First-principles data

According to r2SCAN, La3Rh2 in P-3m1 has an average La Bader charge of 1.10 e and an average Rh Bader charge of -1.65 e.
According to revTPSS, hexagonal Ti₂InC in P6₃/mmc (remark: the same as without the splitting, since it is a metal in revTPSS) has a top Γ-point phonon frequency ν_max with the long-range dipole-dipole (LO-TO) correction of 649 cm⁻¹.
At the HSE06 level, monoclinic SrCaMgSi₂O₇ in P2₁ shows a calculated bandgap of 6.3 eV.
According to r2SCAN, tetragonal ZrO₂ in P4₂/nmc (under an applied pressure of 10 GPa) has a G_VRH of 102.6 GPa, an E_Hill of 269.7 GPa, an elastic stiffness c11 of 441.6 GPa, an elastic stiffness c12 of 266.3 GPa and an elastic stiffness c13 of 100.4 GPa. Experiment gives ZrO2 (monoclinic, P21/c) at ambient pressure a shear modulus of 97 GPa (polycrystal, extrapolated to zero porosity). Experiment gives ZrO2 (tetragonal, P42/nmc) at ambient pressure a Young's modulus of 210 GPa (ceramic, approximate value, Y2O3-stabilised).